DFT results

r2SCAN meta-GGA run on Y2Ni15Ru2 in R-3m finished: resistivity times mean free path along worst axis = 16.7 ×10⁻¹⁶ Ω m², spin polarisation of current = 41 %
r2SCAN meta-GGA run on Pd2Rh in Immm finished: resistivity times mean free path along worst axis = 10.1 ×10⁻¹⁶ Ω m², spin polarisation of current = 21 %
r²SCAN+rVV10 run on Bi3SnLa in Pbcm finished: resistivity times mean free path along worst axis = 115 ×10⁻¹⁶ Ω m²
r2SCAN meta-GGA run on Y2Al2Ge2C in I4/mmm finished: resistivity times mean free path along worst axis = 61.7 ×10⁻¹⁶ Ω m²
r2SCAN meta-GGA run on MnVTiN in I4mm finished: resistivity times mean free path along worst axis = 25.3 ×10⁻¹⁶ Ω m², spin polarisation of current = 10 %
r2SCAN meta-GGA run on Zn7PdBa2 in P-4m2 finished: resistivity times mean free path along worst axis = 23.3 ×10⁻¹⁶ Ω m²
r2SCAN meta-GGA run on Al8GaPd2 in C2/m finished: resistivity times mean free path along worst axis = 23.4 ×10⁻¹⁶ Ω m²
r2SCAN meta-GGA run on Zn8Au2Ir in Immm finished: resistivity times mean free path along worst axis = 24.6 ×10⁻¹⁶ Ω m²
r2SCAN meta-GGA run on PdPtAu2Sn6 in P21/c finished: resistivity times mean free path along worst axis = 24.3 ×10⁻¹⁶ Ω m²
r2SCAN meta-GGA run on BaMg3 in Cmcm finished: resistivity times mean free path along worst axis = 25.0 ×10⁻¹⁶ Ω m²
r2SCAN meta-GGA run on Sn2CuMgBa in I-4m2 finished: resistivity times mean free path along worst axis = 31.7 ×10⁻¹⁶ Ω m²
r2SCAN meta-GGA run on CoLa2Ge in P2_1/m finished: resistivity times mean free path along worst axis = 62.3 ×10⁻¹⁶ Ω m²